First-principles data

Formula & Symmetry & System & observed & Functional & Remark & Result \\
\hline
L12 CrPt3 & Pm-3m & - & ordered moment 2.22 μB (for Cr, 300 K, ordered alloy) & DFT-LDA & - & mean density of states in a window of roughly ±0.2 eV centred on E_F 1.135 states/eV per atom; spin polarization around the Fermi energy 59.86 %; largest atomic spin magnetic moment 2.471 Bohr magnetons \\
CsFeCuAs2 & P4/nmm & - & - & r2SCAN meta-GGA & - & computed energy gap 0.00 eV \\
Sb2SeTe2 & R3m & 2D sheet, 3 layers & - & MACE-MPA-0+D3(BJ) (machine-learned potential) & - & energy of cleavage 0.51 J m-2 \\
willemite-II Si3N4 & I-43d & - & Si3N4 (amorphous): band gap 5.0 eV (298 K) & PBE+D3(BJ) & - & computed energy gap 4.12 eV \\
GeSiN2O & Cc & -3% biaxial strain in the (001) plane & - & GGA-PBE & - & electron effective mass 0.43 m_e \\
Li2CaSnS4 & I-42m & - & - & HSE06 hybrid DFT & - & computed minimum direct band gap 3.69 eV \\
AuGeAs & R3m & - & - & HSE06 hybrid DFT & - & computed energy gap 0.98 eV \\
MgBeSe2 & P3m1 & - & - & GGA-PBEsol & - & mass per unit volume 3.723 g/cm³; average nearest-neighbor distance ⟨d_NN⟩ 2.312 Å; a-axis lattice constant 3.879 Å; c lattice constant 6.546 Å; mean distance d_avg of the 4 nearest atoms from the Be site 2.308 Å \\
FeIr(BO3)2 & R-3 & - & - & r²SCAN+U & - & computed minimum direct band gap 1.08 eV \\
Pt2In3 & P-3m1 & - & - & r2SCAN meta-GGA & - & cell volume per atom 20.1 A^3/atom \\
KCu4Sb2 & R-3m & - & - & r2SCAN meta-GGA & - & maximum zone-center phonon frequency without the nonanalytic correction 200 cm⁻¹; frequency of the lowest-lying optical mode 9 cm⁻¹; K vibrational wavenumber (in phase with its own images) 99 cm⁻¹ \\
Zr2VCN2 & I4mm & - & - & GGA-PBE & doubtful & mean density of states in a window of roughly ±0.2 eV centred on E_F 0.560 states/eV per atom \\
CaCo2As2 & I4/mmm & - & - & r2SCAN meta-GGA & - & cell volume per atom 16.2 A^3/atom \\
NbSiSb & P4/nmm & - & - & GGA-PBEsol & - & PBEsol (∂P/∂T)_V at 300 K 3.36 MPa/K; absolute value of the average CLTE at 300 K, calculated with PBEsol 7.8 ppm/°C \\
CaCo2Zn2 & I4/mmm & - & - & r2SCAN meta-GGA & - & ΔE_f 0.11 eV per atom \\
HfSnS2Se2 & P2/m & 2D sheet, 1 layer & - & SevenNet-0+D3(BJ) (machine-learned potential) & - & energy of cleavage 0.34 J m-2 \\